formula	symmetry	functional	result
Sc$_{2}$Mn$_{5}$B$_{4}$	Fmmm	r²SCAN	states at the Fermi level per eV per atom of its element (Sc 3d) 0.44; states at the Fermi level per eV per atom of its element (Mn 3d) 0.57; states at the Fermi level per eV per atom of its element (B 2p) 0.091
SrAg5Zn2	Immm	r²SCAN	states at the Fermi level per eV per atom of its element (Sr 4d) 0.77; states at the Fermi level per eV per atom of its element (Ag 4d) 0.045; states at the Fermi level per eV per atom of its element (Zn 3d) 0.005
Er$_{10}$Ru$_{10}$C$_{19}$	Cm	r²SCAN	states at the Fermi level per eV per atom of its element (Er 5d) 0.21; states at the Fermi level per eV per atom of its element (Ru 4d) 0.77; states at the Fermi level per eV per atom of its element (C 2p) 0.15
InTi$_{3}$Se$_{6}$	R$\bar{3}$	r²SCAN+rVV10	states at the Fermi level per eV per atom of its element (In 5s) 0.048; states at the Fermi level per eV per atom of its element (In 5p) 0.14; states at the Fermi level per eV per atom of its element (Ti 3d) 1.09; states at the Fermi level per eV per atom of its element (Se 4p) 0.090
Ag4OF2	I4/mmm	r²SCAN	states at the Fermi level per eV per atom of its element (Ag 4d) 0.082; states at the Fermi level per eV per atom of its element (O 2p) 0.16; states at the Fermi level per eV per atom of its element (F 2p) 0.029
InCr$_{5}$Se$_{8}$	F$\bar{4}$3m	r²SCAN	states at the Fermi level per eV per atom of its element (In 5s) 0.003; states at the Fermi level per eV per atom of its element (In 5p) 0.002; states at the Fermi level per eV per atom of its element (Cr 3d) 0.033; states at the Fermi level per eV per atom of its element (Se 4p) 0.014
RbAmTe$_{4}$	P4/nbm	r²SCAN+rVV10	states at the Fermi level per eV per atom of its element (Am 6d) 0.14; states at the Fermi level per eV per atom of its element (Am 5f) 1.43; states at the Fermi level per eV per atom of its element (Te 5s) 0.005; states at the Fermi level per eV per atom of its element (Te 5p) 0.30
YGa$_{2}$	I4$_{1}$/amd	r²SCAN	states at the Fermi level per eV per atom of its element (Y 4d) 0.77; states at the Fermi level per eV per atom of its element (Ga 4s) 0.013; states at the Fermi level per eV per atom of its element (Ga 4p) 0.24
La$_{3}$Mn$_{4}$Sn$_{4}$	Immm	r²SCAN	states at the Fermi level per eV per atom of its element (La 5d) 0.75; states at the Fermi level per eV per atom of its element (La 4f) 0.067; states at the Fermi level per eV per atom of its element (Mn 3d) 0.42; states at the Fermi level per eV per atom of its element (Sn 5s) 0.010; states at the Fermi level per eV per atom of its element (Sn 5p) 0.13
oP10-CrB$_{4}$	-	r²SCAN	states at the Fermi level per eV per atom of its element (Cr 3d) 0.26; states at the Fermi level per eV per atom of its element (B 2p) 0.024
MgPd8Zn2	C2/m	r²SCAN	states at the Fermi level per eV per atom of its element (Pd 4d) 0.50; states at the Fermi level per eV per atom of its element (Zn 3d) 0.006
Cu4SBr3	Pmn21	r²SCAN	states at the Fermi level per eV per atom of its element (Cu 3d) 0.75; states at the Fermi level per eV per atom of its element (S 3p) 1.11; states at the Fermi level per eV per atom of its element (Br 4p) 0.31